{"formula": "TiReSTe3", "sg": "P3m1", "xc": "r2SCAN+rVV10", "unit-cell volume (6 atoms) [Å³]": 150.7}
{"formula": "InGaPSb", "sg": "Pmm2", "xc": "PET-OMAD-S (machine-learned potential)", "unit-cell volume (8 atoms) [Å³]": 213.6, "volume per atom [Å³]": 26.70}